{"compound": "MgCdSeS", "space_group": "Pc", "method": "r²SCAN+D4", "⟨ε_∞⟩": 5.115, "static refractive index n(0) averaged over directions": 2.262}
{"compound": "AgCuAl2S4", "space_group": "I-42m", "method": "PBEsol", "remark": "doubtful", "⟨ε_∞⟩": 6.514, "static refractive index n(0) averaged over directions": 2.552}
{"compound": "barium zinc lead sulfide BaZn₂Pb₃S₆", "space_group": "C2/m", "method": "PBEsol", "remark": "doubtful", "⟨ε_∞⟩": 11.73, "static refractive index n(0) averaged over directions": 3.425}
{"compound": "mercury lead chloride HgPbCl₆", "space_group": "R3̄", "method": "r2SCAN", "remark": "doubtful", "⟨ε_∞⟩": 5.303, "static refractive index n(0) averaged over directions": 2.303}